First-principles data

derived from AMSET without the carriers' screening of phonons (r²SCAN's bands fitted to HSE06's, with spin-orbit coupling), and from the phonons' Boltzmann equation (r²SCAN) gives ilmenite sodium metabismuthate in R-3 a figure of merit zT at 600 K and optimal hole doping, with κ_l scaled from its 300 K value of 0.0323.
derived from AMSET without the carriers' screening of phonons (r²SCAN's bands fitted to HSE06's, with spin-orbit coupling), and from the phonons' Boltzmann equation (r²SCAN) predicts that half-Heusler HfPdSn in F-43m has a figure of merit zT at 600 K and optimal hole doping, with κ_l scaled from its 300 K value of 0.445.
derived from AMSET without the carriers' screening of phonons (r²SCAN's bands fitted to HSE06's, with spin-orbit coupling), and from the phonons' Boltzmann equation (r²SCAN+rVV10) gives Y4NiRh3BiTe3 in R3m (temperature: 300) a figure of merit zT at 600 K and optimal hole doping, with κ_l scaled from its 300 K value of 0.57.
derived from AMSET without the carriers' screening of phonons (r²SCAN's bands fitted to HSE06's, with spin-orbit coupling), and from the phonons' Boltzmann equation (r²SCAN) gives rubidium monogermanide in I4_1/acd a figure of merit zT at 600 K and optimal hole doping, with κ_l scaled from its 300 K value of 0.197.